First-principles data

Hf2MnCo (P4/mmm) by PET-MAD-S 1.6 (machine-learned potential) → unit-cell volume (4 atoms) 61.54 Å³, volume per atom 15.39 Å³
thorium germanide ThGe (No. 225) by DFT-PBE → cell volume V (8 atoms) 225.2 Å³
cubic perovskite NaMgF3 by PBE+D3(BJ) → unit cell volume 60.45 Å³, number of atoms in the cell 5
manganese niobium oxide MnNb15O11 (No. 123) by DFT-PBEsol → unit cell volume (27 atoms) 356.1 Å³